{"formula": "Hf3 Pt6 Ti1", "sg": "#38", "xc": "r2SCAN", "unit cell volume [Å³]": 342.0, "number of formula units Z": 2}
{"formula": "Ba1 F1 Sc1 Si1", "sg": "#129", "xc": "r2SCAN+D3(BJ)-ATM+SOC", "unit cell volume (Z = 2) [Å³]": 198.7}
{"formula": "Sb1 Y2", "sg": "#129", "xc": "PBEsol", "unit cell volume (6 atoms) [Å³]": 163.2, "volume per atom [Å³]": 27.19}
{"formula": "tantalum ditelluride", "sg": "#194", "xc": "PBE+D3(BJ)", "unit cell volume [Å³]": 303.3, "number of atoms in the cell": 12}
{"formula": "beta-cesium lead tribromide", "xc": "revTPSS", "unit cell volume [Å³]": 410.6, "number of formula units Z": 2}
{"formula": "Ag2 Cu1 Sb1 Te4", "sg": "#121", "xc": "PBEsol", "unit cell volume [Å³]": 484.6, "number of atoms in the cell": 16}
{"formula": "iridium diphosphide", "sg": "#14", "xc": "HSE06", "unit cell volume (Z = 4) [Å³]": 180.1}
{"formula": "Au2 Cu1 In1 Sb1", "sg": "#156", "xc": "PBE", "unit cell volume [Å³]": 105.2, "number of atoms in the cell": 5}
{"formula": "ScCo2Sn", "sg": "Pm-3m", "xc": "r2SCAN", "remark": "doubtful", "unit cell volume (16 atoms) [Å³]": 242.6, "volume per atom [Å³]": 15.17}
{"formula": "Na2Ba4C12H7", "sg": "#164", "xc": "r2SCAN", "unit cell volume [Å³]": 358.0, "number of atoms in the cell": 25}
{"formula": "Cu1 Hf3 Rh2", "sg": "#123", "xc": "HSE06", "unit cell volume [Å³]": 103.0, "number of formula units Z": 1}
{"formula": "Z phase (TaCrN)", "xc": "PBEsol", "unit cell volume (6 atoms) [Å³]": 65.29}
{"formula": "C1 Hf2 N1", "sg": "#123", "xc": "LDA", "unit cell volume (4 atoms) [Å³]": 46.31}
{"formula": "As1 Ni1 Rh1", "sg": "#216", "xc": "PBEsol", "unit cell volume (Z = 4) [Å³]": 170.4}
{"formula": "TlSe-type InGaSe2", "xc": "HISS", "unit cell volume [Å³]": 415.4, "number of formula units Z": 4}
{"formula": "Ag1 Be1 O4 P1", "sg": "#82", "xc": "r2SCAN", "unit cell volume [Å³]": 166.0, "number of formula units Z": 2}